First-principles data

r2SCAN+rVV10 gives Ag2SrTe2 (P-3m1, No. 164) a unit cell volume (Z = 1) of 144.2 Å³.
PET-OMat-S (machine-learned potential) predicts that zinc-blende ZnO has a volume of the conventional unit cell (Z = 4) of 99.16 Å³ and a volume per atom of 12.40 Å³.
SevenNet-l3i5+D3(BJ) (machine-learned potential) gives rubidium hexafluoroantimonate (RbSbF6) (R-3, No. 148) a unit cell volume (hexagonal axes, Z = 3) of 397.1 Å³ and a volume per atom of 16.55 Å³.
r²SCAN gives NbRh5Zr6 (Immm, No. 71) a unit cell volume of 429.8 Å³ and a number of atoms in the cell of 24.
GGA-PBEsol predicts that Ca3PbSe6Sn2 (C2/m, No. 12) has a cell volume (24 atoms) of 631.2 Å³.
r²SCAN predicts that B2Os2Th (Fddd, No. 70) has a volume of the conventional unit cell of 606.4 Å³, a number of atoms in the cell of 40 and a volume per atom of 15.16 Å³.
GGA-PBEsol predicts that Mo3Ga4 (Immm) has a unit cell volume (14 atoms) of 206.9 Å³.
r²SCAN predicts that Al3AsPSb (P3m1, No. 156) has a cell volume V (6 atoms) of 144.7 Å³.
PBE+D3(BJ) predicts that CdS2SeTeZn3 (Pmm2, No. 25) has a cell volume V of 191.5 Å³ and a number of atoms in the cell of 8.
HSE predicts that fluorite calcium fluoride has a unit cell volume (12 atoms) of 163.5 Å³.
PET-OMAD-S+D3(BJ) (machine-learned potential) gives H3Te2 (P1, No. 1) a unit cell volume of 161.5 Å³, a number of formula units Z of 2 and a volume per atom of 16.15 Å³.
r²SCAN predicts that Co6In2Sc3Zn (C2/m, No. 12) has a unit-cell volume of 337.2 Å³, a number of atoms in the cell of 24 and a volume per atom of 14.05 Å³.